DFT results

Within LDA, orthorhombic Sc2InN3 [Immm] (at 5 GPa) is found to have a theoretical direct gap Eg,dir of 1.518 eV.

Within DD-RSH-CAM, orthorhombic Mg3SSe2 [Immm] is found to have a theoretical direct gap Eg,dir of 3.182 eV and a median optical excitation energy of 7.234 eV.

rhombohedral Cd4Zn3S6Se [R3m] was studied in PBEsol, where its theoretical direct gap Eg,dir equals 0.670 eV.

Within rVV10, monoclinic C5H14ClN3 [P2_1/c] (at 6 GPa) is found to have a theoretical direct gap Eg,dir of 4.221 eV.

tetragonal Na2HgSiSe4 [I-42m] was studied in r²SCAN, where its theoretical direct gap Eg,dir equals 1.951 eV.

Within HSE06, tetragonal copper aluminum selenide [P4_2/m] is found to have a theoretical direct gap Eg,dir of 4.130 eV and a reciprocal of the direction-averaged inverse hole effective mass of 0.910 m_0. In experiments on CuAlSe2 (chalcopyrite, I-42d), the band gap is 2.7 eV (direct).

Within GLLB-SC, trigonal PbZn2S3 [P3m1] is found to have a theoretical direct gap Eg,dir of 2.603 eV.

RbNaS [F-43m] was studied in HSE06, where its theoretical direct gap Eg,dir equals 3.204 eV.

tetragonal gallium monophosphide [P4_2/mnm] was studied in HSE06, where its theoretical direct gap Eg,dir equals 2.113 eV. As measured, GaP (zincblende, F-43m) has a smallest direct gap of 2.89 eV (0 K).